First-principles data

La2Cu2O5 (C2/m) by DFT (r2SCAN) → lattice vibrational free energy at 50 K 52 meV per atom, lattice vibrational free energy at 100 K 50 meV per atom, lattice vibrational free energy at 200 K 38 meV per atom, lattice vibrational free energy at 298 K 17 meV per atom, lattice vibrational free energy at 600 K -84 meV per atom, lattice vibrational free energy at 1000 K -276 meV per atom
ordered Ge0.5Si0.5C (P-4m2), pressure: 8 GPa by GW (G0W0 from r2SCAN) → computed band gap Eg 2.40 eV
MoRh3Al2 (P4/mmm), -0.75% [001] uniaxial strain by hybrid DFT (HSE06) (remark: doubtful: the average over energy may be far from the value at the Fermi level itself, and can even change the other way) → density of states within about 0.2 eV of the Fermi energy 0.186 states/eV per atom
YRh2Sn (I4/mmm), applied [110]–[001] shear of +4.5% by LDA+SOC → density of states within about 0.2 eV of the Fermi energy 0.449 states/eV per atom, average Fermi velocity 4.782 10⁵ m/s
HfZr2PtAu2Al3 (Amm2) by SevenNet-0 (machine-learned potential) (remark: without LO-TO splitting) → maximum zone-center phonon frequency (no LO-TO splitting) 337 cm-1
Pt3Se4 (Fd-3m) by DFT (r2SCAN) → ħω_p 2.22 eV, root mean square (RMS) electron velocity on the Fermi surface 3.86 ×10⁵ m/s, interconnect figure of merit ρλ 41.1 ×10⁻¹⁶ Ω m²
a-Ga20.3In17.4Zn2.8O59.4 by r2SCAN+rVV10 (remark: a learned potential made the glass; this method failed its lab check; its conductivities tend to be low) → κAF at 300 K 0.785 W/(m K), thermal diffusivity D at T = 300 K 0.310 mm²/s
telluronevskite (Bi3TeSe2) by r2SCAN+rVV10 → mean net atomic charge of Bi from Bader analysis 0.67 e, mean net atomic charge of Te from Bader analysis -0.48 e, mean net atomic charge of Se from Bader analysis -0.77 e
YMgCu4 (F-43m) by DFT (r2SCAN) → volume 15.3 Å³ per atom
Cu(110)/single-layer α-In2Se3 (tetrahedral In down) by r2SCAN+rVV10 → unrelaxed work of separation W_sep 0.904 J/m2, sheet-to-surface distance 2.31 Å, WF of the contact 4.48 eV, vacuum-level shift ΔE_vac upon sheet adsorption 1.04 eV
cubic zirconium(IV) pyrophosphate (Pa-3), conduction electrons by HSE06 + SOC → 900 K Seebeck coefficient when doped to 1e+18 carriers per cubic centimeter -735 μV/K, 900 K Seebeck coefficient when doped to 1e+19 carriers per cubic centimeter -537 μV/K, 900 K Seebeck coefficient when doped to 1e+20 carriers per cubic centimeter -339 μV/K, 900 K Seebeck coefficient when doped to 1e+21 carriers per cubic centimeter -148 μV/K
Sc11Mg9Ni4 (Cmmm) by DFT (r2SCAN) → Sc 3d contribution to N(EF) in states per eV per Sc atom 1.34, Ni 3d contribution to N(EF) in states per eV per Ni atom 0.27
GaAlO3 (R32), point defect Si_Ga by r2SCAN with HSE06 band edges → (+1/0) level relative to the valence band maximum 5.99 eV, (+1/0) level's depth below the conduction band minimum 0.03 eV
C3H13Cl2N3OPt (P-1) by r2SCAN+rVV10 shifted to the HSE06 gap → direct optical absorption onset E_onset at 1 μm⁻¹ 4.81 eV, computed blueshift of the absorption onset from the bandgap 1.40 eV, direct optical absorption onset E_onset at 10 μm⁻¹ 5.33 eV, direct-transition absorption coefficient α(589 nm) 0.00 per μm, ideal solar cell efficiency η (thickness L = 0.5 μm, direct absorption) 0.0 %
Sc6Ag2CO (Fm-3m) by DFT (r2SCAN) → dNN(Sc–C) 2.21 Å, dNN(Sc–O) 2.24 Å, dNN(Sc–Ag) 3.15 Å
AuCu2Sn (Amm2) by DFT (PBEsol) → volume 15.6 Å³ per atom
FePt2Ni (P4/mmm), -1.5% equibiaxial strain in (001) by HISS → net magnetization 1.41 μ_B/atom
CaNi2Ge (P63/mmc) by DFT (r2SCAN) → lightness (L*) 72, CIELAB a* 7, CIE 1976 b* coordinate -5, C*ab 9
Mn5Co6As (Immm) by DFT (r2SCAN) → net magnetization 1.83 μ_B/atom
Zn4SeSPo2 (I-4), +3% [110] uniaxial strain by hybrid DFT (HSE06) → computed band gap Eg 1.14 eV
Cu2NiIrO6 (P1) by r2SCAN+U → magnitude of ms(Cu) with SOC 0.67 Bohr magnetons, magnitude of ms(Ni) with SOC 1.62 Bohr magnetons, magnitude of ms(Ir) with SOC 0.85 Bohr magnetons
NbTe5 (P21/m) by r2SCAN+D4 → volume 32.7 Å³ per atom
K2S (P63/mmc) by r2SCAN+rVV10 → Pugh ratio (K/G) 2.14, vl 4.19 km/s, transverse speed of sound 2.25 km/s, average sound speed v_avg 2.51 km/s, Debye temperature (ΘD) 247 K, theoretical minimum κL 0.53 W/(m K)
Mg2VWO6 (P1) by r2SCAN+U → net magnetization 0.33 T
Li2AgAsSe4 (I-4) by r2SCAN+rVV10 shifted to the HSE06 gap → computed blueshift of the absorption onset from the bandgap 0.14 eV, direct optical absorption onset E_onset at 10 μm⁻¹ 2.27 eV, direct-transition absorption coefficient α(589 nm) 3.9 per μm, ideal solar cell efficiency η (thickness L = 0.5 μm, direct absorption) 21.1 %
Sr2CaGe2N2 (P2_1/m) by DFT (r2SCAN) → zz component of the Ca electric-field-gradient tensor in its principal axis system -3.53 ×10²¹ V/m², EFG asymmetry parameter η at the Ca site 0.93, absolute value of the nuclear quadrupole coupling constant of calcium 3.48 MHz, maximum calcium nuclear quadrupole resonance (NQR) frequency 0.677 MHz
Fe6CoPd (R-3m) by DFT (r2SCAN) → E_form -0.06 eV atom⁻¹
Y5Pt (C2/m) by DFT (r2SCAN) → ρλ figure of merit along the worst transport axis 30.3 ×10⁻¹⁶ Ω m², current spin polarisation P -4 %
La4Rh2I (R-3m) by r2SCAN+rVV10 → zz component of the Rh electric-field-gradient tensor in its principal axis system -4.01 ×10²¹ V/m², EFG asymmetry parameter η at the Rh site 0.00, zz component of the I electric-field-gradient tensor in its principal axis system 9.02 ×10²¹ V/m², EFG asymmetry parameter η at the I site 0.00, absolute value of the nuclear quadrupole coupling constant of iodine 150 MHz, maximum iodine nuclear quadrupole resonance (NQR) frequency 45.0 MHz
tungsten(VI) oxytetrafluoride (WOF4) (I4) by hybrid DFT (HSE06) → ε∞ 2.59, RI 1.61, n_max − n_min 0.189, electronic zero-frequency reflectivity R(0) 0.054, electronic polarizability 6.52 Å³ per formula unit
EuTiSbO6 (P312) by DFT (r2SCAN) → average Bader volume of Eu 15.8 Å^3, average Bader volume of Ti 6.8 Å^3, average Bader volume of Sb 8.8 Å^3, average Bader volume of O 14.1 Å^3
Rb2KHoF6 (Fm-3m) by DFT (r2SCAN) → density-of-states mass of conduction electrons 0.53 m_e, effective density of states in the conduction band at 300 K 9.8e+18 cm^-3, energy difference between the first and second conduction bands 2.49 eV